| crystal | space group | functional | free energy of the step from OH to O [eV] | free energy of adsorbed OH [eV] | distance from 1.6 eV of the free energy of the step from OH to O [eV] |
|---|---|---|---|---|---|
| inverse spinel CuFe2O4 | Imma | r²SCAN | 2.06 | 0.31 | 0.46 |